Computed values

Task: estimate the r2SCAN result for L21 Co₂ZnGe.
Answer: shear modulus 84 GPa and Young's modulus 219 GPa

Task: estimate the r2SCAN result for Ba₃YPtRuO₉ (C2/m).
Answer: shear modulus 40.7 GPa, Young's modulus 110 GPa, Poisson ratio 0.35, density 7.04 g/cm³, hydrostatic bulk modulus 119 GPa and universal anisotropy index 1.3

Q: What does r²SCAN+rVV10 give for BaSn7S8 (Cm)?
A: The shear modulus is 18 GPa and the Young's modulus is 45 GPa.

Q: What does r2SCAN give for BiZrIrO₆ (P-31c)?
A: The shear modulus is 55.9 GPa, the Young's modulus is 148 GPa, the Poisson ratio is 0.32, the density is 8.03 g/cm³, the hydrostatic bulk modulus is 134 GPa and the universal anisotropy index is 0.61.

Q: What does r2SCAN give for Heusler Ru₂MnSn?
A: The shear modulus is 109 GPa, the Young's modulus is 277 GPa, the Poisson ratio is 0.27, the density is 10.4 g/cm³, the hydrostatic bulk modulus is 204 GPa and the universal anisotropy index is 0.25.

Task: estimate the r2SCAN result for ZrFeP (Pnma).
Answer: shear modulus 102 GPa, Young's modulus 252 GPa, Poisson ratio 0.23, density 6.77 g/cm³, hydrostatic bulk modulus 156 GPa and universal anisotropy index 0.31

Q: What does r²SCAN+rVV10 give for Ba₅Bi₂ (C2/c)?
A: The shear modulus is 9.7 GPa, the Young's modulus is 24.8 GPa, the Poisson ratio is 0.28, the density is 5.34 g/cm³, the hydrostatic bulk modulus is 17.9 GPa and the universal anisotropy index is 1.0.

Task: estimate the r²SCAN+U result for vanadyl selenite (P2₁/c).
Answer: shear modulus 34 GPa and Young's modulus 87 GPa

Task: estimate the r²SCAN+U result for scheelite holmium chromate(V).
Answer: shear modulus 65.2 GPa, Young's modulus 173 GPa, Poisson ratio 0.33, density 6.74 g/cm³, hydrostatic bulk modulus 163 GPa and universal anisotropy index 0.54

Task: estimate the r²SCAN+U result for ZnCoCr₄O₈ (F-43m).
Answer: shear modulus 77.4 GPa, Young's modulus 206 GPa, Poisson ratio 0.33, density 5.27 g/cm³, hydrostatic bulk modulus 198 GPa and universal anisotropy index 0.28

Task: estimate the r2SCAN result for Mg₂Be₃(PO₄)₃(OH)·6H₂O (P6₃).
Answer: shear modulus 39.2 GPa, Young's modulus 96.9 GPa, Poisson ratio 0.23, density 2.34 g/cm³, hydrostatic bulk modulus 60.9 GPa and universal anisotropy index 0.17

Task: estimate the r²SCAN+U result for Magnéli phase V₈O₁₅.
Answer: shear modulus 102 GPa and Young's modulus 263 GPa